Calculations on RbYS2 (P-3m1) with r²SCAN yield a formation energy per atom of -2.14 eV atom⁻¹.